{"formula": "Ti(SO3)(SO4)", "sg": "P3", "xc": "r²SCAN", "unit cell volume (Z = 1) [Å³]": 138.1}
{"formula": "VRe", "sg": "P2₁/m", "xc": "PET-OMat-S (machine-learned potential)", "unit cell volume [Å³]": 56.68, "number of formula units Z": 2}
{"formula": "rock-salt GaP", "sg": "Fm-3m", "xc": "PBE", "unit cell volume [Å³]": 137.3, "number of formula units Z": 4}
{"formula": "GaBAs₂", "sg": "R3m", "xc": "r²SCAN", "unit cell volume (hexagonal axes, Z = 3) [Å³]": 217.7}